Calculated properties

## Cu in an interfacial interstitial site of the Ge-on-Si0.25Ge0.75(001) heterostructure, sheet concentration of 1.59×10¹⁴ atoms/cm²
HSE06 results
remark: another sort of site lies lower; the alloy is an ordered stand-in
ΔE_seg (Si0.25Ge0.75 bulk → interface): 0.01 eV
ΔE_seg (bulk Ge → interface): -0.10 eV
partitioning energy (bulk Ge minus bulk Si0.25Ge0.75): 0.11 eV

## Sn_Ga or Sn_In at the In0.5Ga0.5As/InP(001) interface, sheet concentration of 1.43×10¹⁴ atoms/cm²
HSE06 results
ΔE_seg (InP bulk → interface): -0.19 eV
ΔE_seg (In0.5Ga0.5As bulk → interface): 0.04 eV
dopant energy in bulk In0.5Ga0.5As relative to bulk InP: -0.23 eV

## C54-TiSi2(311)/Si(111) interface with Sn substituted for Si, sheet concentration of 0.43×10¹⁴ atoms/cm²
r²SCAN results
remark: the contact is strongly strained; an idealized interface; this method failed its lab check
ΔE_seg (bulk Si → interface): -0.49 eV
segregation energy E_seg referenced to C54-TiSi2 bulk (negative = favors interface): -0.84 eV

## Pb in place of Ge or Si at the interface of Si0.75Ge0.25 on Si(110), 1.19×10¹⁴ per cm²
HSE06 results
remark: the alloy is an ordered stand-in
ΔE_seg (bulk Si → interface): -0.02 eV
ΔE_seg (Si0.75Ge0.25 bulk → interface): -0.03 eV
energy to move the dopant from the silicon interior to the Si0.75Ge0.25 interior: 0.01 eV
change in the band offsets of Si0.75Ge0.25 relative to Si: 0.00 eV

## N in place of Ge or Si at the interface of Ge on Si0.25Ge0.75(001), 1.59×10¹⁴ per cm²
r²SCAN results
remark: another sort of site lies lower; the alloy is an ordered stand-in
ΔE_seg (Si0.25Ge0.75 bulk → interface): -0.01 eV
ΔE_seg (bulk Ge → interface): -0.17 eV
partitioning energy (bulk Ge minus bulk Si0.25Ge0.75): 0.16 eV

## La in place of Co at the interface of CoSi2(110) on Si(110), 1.59×10¹⁴ per cm²
HSE06 results
remark: another sort of site lies lower; the contact is strongly strained; a lone dopant may differ; an idealized interface; the same calculation in r2SCAN failed its lab check
ΔE_seg (CoSi2 bulk → interface): -2.58 eV

## Sb in place of Si at the interface of Ti5Si3(0001) on Si(111), 1.95×10¹⁴ per cm²
r²SCAN results
remark: the contact is strongly strained; the reference site may not be converged; a lone dopant may differ; an idealized interface; this method failed its lab check
ΔE_seg (bulk Si → interface): -1.08 eV
ΔE_seg (Ti5Si3 bulk → interface): -0.42 eV
energy to move the dopant from the silicon interior to the Ti5Si3 interior: -0.65 eV

## Sn in place of Si at the interface of NiSi(001) on Si(001), 0.56×10¹⁴ per cm²
r²SCAN results
remark: the contact is strongly strained; an idealized interface; this method failed its lab check
ΔE_seg (bulk Si → interface): -0.68 eV
ΔE_seg (NiSi bulk → interface): -1.17 eV